TaFeAl2 (C2/m) by r2SCAN meta-GGA → unit cell volume (48 atoms) 693.1 Å³
orthorhombic SrW$_{2}$O$_{6}$ (No. 62) by HSE06 hybrid DFT → unit cell volume 474.5 Å³, number of formula units Z 4, volume per atom 13.18 Å³
trigonal Sn$_{2}$GeTe$_{3}$ (No. 164) by DFT (PBEsol) → unit cell volume (6 atoms) 175.7 Å³, volume per atom 29.28 Å³
cubic FeW$_{3}$ (No. 225) by r2SCAN meta-GGA → unit cell volume 240.3 Å³, number of formula units Z 4
rhombohedral Cd (cadmium metal) (No. 166) by vdW-DF-cx (remark: doubtful: it relaxed to a cell whose proportions differ from the given one's by over 8%) → unit cell volume (hexagonal axes, 3 atoms) 63.35 Å³, volume per atom 21.12 Å³
chalcopyrite copper gallium telluride (No. 122) by r²SCAN+rVV10 → unit cell volume (16 atoms) 431.4 Å³
monoclinic Rb$_{3}$LaBr$_{6}$ (No. 12) by optB88-vdW → unit cell volume (Z = 2) 846.4 Å³
tetragonal NdCo2Ge2 (I4/mmm) by r²SCAN+rVV10 → unit cell volume (Z = 2) 164.6 Å³, volume per atom 16.46 Å³
orthorhombic Y$_{2}$Ta$_{7}$Ru$_{3}$B$_{8}$ (No. 47) by DFT (PBE) → unit cell volume 255.6 Å³, number of formula units Z 1
PtAg8 (I4/mmm) by r2SCAN meta-GGA → unit cell volume (Z = 2) 305.5 Å³
YPtSb (F-43m) by optB88-vdW → unit cell volume (12 atoms) 293.6 Å³
cubic HfTiNi$_{4}$ (No. 216) by DFT (PBEsol) → unit cell volume 304.6 Å³, number of atoms in the cell 24
PbSn3Te3Se (Amm2) by DFT (PBEsol) → unit cell volume 486.7 Å³, number of formula units Z 2
orthorhombic Y$_{7}$In$_{3}$N$_{2}$ (No. 65) by DFT (PBEsol) → unit cell volume 537.8 Å³, number of formula units Z 2
tetragonal Y$_{2}$Pd$_{2}$PBiO$_{2}$ (No. 99) by DFT (PBEsol) → unit cell volume 144.6 Å³, number of atoms in the cell 8
tetragonal PbZnTe$_{2}$ (No. 115) by DFT (PBEsol) → unit cell volume (4 atoms) 143.2 Å³